Compound, Symmetry, Case, Method, Orientation-averaged electron mobility at 300 K [cm² V⁻¹ s⁻¹]
tetragonal PtS, -, strained +2.25% in shear between [110] and [001], PBEsol on HSE06 bands+SOC, 387.2
ordered YSc0.5In0.5N2, Pmmm, P = 10 GPa, PBEsol on HSE06 bands+SOC, 383.9